With r²SCAN, we obtain for Hf2Pd9Te (space group P4/mmm, tetragonal) an average Bader charge of Hf of 1.85 e, an average Bader charge of Pd of -0.43 e and an average Bader charge of Te of 0.12 e.

Calculations on a Nb_Al center in melt-quenched amorphous Al2SiO5 (average over sites) with HSE (remark: this method failed its lab check; a learned potential made the glass; HSE06 spreads holes too much in silica) yield a (2+/+) defect level above the top of the valence band of 2.29 eV, a (2+/+) defect level below the bottom of the conduction band of 3.45 eV, a (+/0) defect level above the top of the valence band of 3.69 eV, a (+/0) defect level below the bottom of the conduction band of 2.05 eV, a (0/-) defect level above the top of the valence band of 4.58 eV and a (0/-) defect level below the bottom of the conduction band of 1.16 eV.

With r²SCAN, we obtain for BaMgO2 (space group P3121, trigonal) (for T = 600 K) a median phonon MFP for thermal transport of 29 nm, a median group velocity v_g of the heat carriers of 2.7 km/s and a median phonon lifetime (heat-carrying modes) of 10 ps.

With r²SCAN, we obtain for ScZr3Ni2 (space group Pmc21) a stiffness matrix element C44 of 33.9 GPa, a stiffness matrix element C55 of 41.0 GPa and a stiffness matrix element C66 of 28.7 GPa.

Calculations on KCuSe3 (space group C2/c, monoclinic) with HSE yield a calculated band-gap energy of 0.00 eV.

Calculations on YMgZn2 (space group P63/mmc, hexagonal) with r²SCAN yield a V_zz at the Y nucleus of -0.87 ×10²¹ V/m², an asymmetry parameter η of the Y EFG tensor of 0.00, a V_zz at the Mg nucleus of 1.47 ×10²¹ V/m², an asymmetry parameter η of the Mg EFG tensor of 0.00, an abs(C_Q) for Mg of 7.06 MHz and a highest Mg NQR frequency of 2.12 MHz.

With r²SCAN, we obtain for amorphous tantalum-silicon (77 at.% Ta and 23 at.% Si) (remark: a learned potential made the glass; not converged) a Seebeck coefficient S at room temperature of 1.3 μV/K.

Calculations on Ba2Ti3Nb4O18 (space group P21/c, monoclinic) with r2SCAN+U yield an incompressibility of 108 GPa.